Simulation summary

| formula | space group | case | method | result |
|---|---|---|---|---|
| Pa2CHTe2 | Ibam, no. 72 | - | DFT (r2SCAN) | size of the spin moment per protactinium atom with spin-orbit interaction included 0.28 μ_B; spin contribution to the total magnetic moment with SOC 0.84 μB per formula unit |
| MnFeNi4Si2 | P4/mmm | - | DFT (PBEsol) | calculated density 7.687 g/cc; mean nearest-neighbour (NN) spacing 2.459 Å; lattice parameter a 3.575 Å; unit-cell parameter c 6.792 Å; average distance from Si to its 12 nearest neighbors 2.486 Å |
| NaTl(BF4)2 | P-3, no. 147 | - | DFT (r2SCAN) | electric field gradient V_zz at B 0.036 ×10²¹ V/m²; boron electric field gradient (EFG) asymmetry parameter 0.00; absolute value of eQV_zz/h at the boron nucleus 0.036 MHz; highest ν_NQR(B) 0.018 MHz |
| BaIn2O4 | P21/c | - | r2SCAN+rVV10 | lattice parameter a 10.377 Å; length of lattice vector b 5.828 Å; unit-cell parameter c 14.414 Å; angle between the a and c axes 109.94 degrees |
| Zn2SnGeAs4 | I-4 | electrons | HSE06 + spin-orbit coupling | absolute Seebeck coefficient S(T = 300 K) at doping level N = 1e+18 cm⁻³ -142 μV K⁻¹; absolute Seebeck coefficient S(T = 300 K) at doping level N = 1e+19 cm⁻³ -45 μV K⁻¹; absolute Seebeck coefficient S(T = 300 K) at doping level N = 1e+20 cm⁻³ -61 μV K⁻¹ |
| HfMoN2 | P-6m2, no. 187 | 4 GPa | DFT (PBEsol) | mean atomic volume 11 Å³ per atom |
| AuVO4 | Cc, no. 9 | - | r2SCAN+rVV10 | ∂E_g/∂p -17.2 meV/GPa; calculated bandgap volume deformation potential α_V 0.39 eV; calculated change in the smallest direct energy gap per unit volumetric strain 0.68 eV; hydrostatic bulk modulus 22.6 GPa |
| Ca3Zr3WN8 | R-3m | - | hybrid DFT (HSE06) | calculated smallest valence-to-conduction band separation at the same k-point 1.33 eV; calculated band gap with SOC 1.28 eV; calculated direct band gap with SOC 1.28 eV |